Computed values

Within DFT (r2SCAN), tetragonal Ag2BeS4Sn [I-4, No. 82] is found to have a minimum beryllium–sulfur bond distance d_min of 2.12 Å, a minimum tin–sulfur bond distance d_min of 2.42 Å and a minimum silver–sulfur bond distance d_min of 2.55 Å.
Within DFT (r2SCAN), cubic Ge12Pd4Y [Im-3, No. 204] is found to have a minimum palladium–germanium bond distance d_min of 2.49 Å and a minimum yttrium–germanium bond distance d_min of 3.32 Å.
Within DFT (r2SCAN), orthorhombic CHfTi [Pmmn, No. 59] is found to have a minimum titanium–carbon bond distance d_min of 2.14 Å and a minimum hafnium–carbon bond distance d_min of 2.22 Å.
Within r2SCAN+rVV10, triclinic C26H40O2 [P-1, No. 2] is found to have a minimum carbon–hydrogen bond distance d_min of 1.08 Å, a minimum carbon–oxygen bond distance d_min of 1.35 Å and a closest C–C contact distance of 1.37 Å.
Within DFT (r2SCAN), monoclinic CaF5Ru [P21/c, No. 14] is found to have a minimum ruthenium–fluorine bond distance d_min of 1.94 Å and a minimum calcium–fluorine bond distance d_min of 2.21 Å.
Cu4PtO5 [P2/m] was studied in DFT (r2SCAN), where its minimum copper–oxygen bond distance d_min equals 1.93 Å and its minimum platinum–oxygen bond distance d_min equals 2.02 Å.
trigonal At6TiV [P-31m, No. 162] was studied in r2SCAN+rVV10, where its minimum titanium–astatine bond distance d_min equals 2.86 Å and its minimum vanadium–astatine bond distance d_min equals 2.88 Å.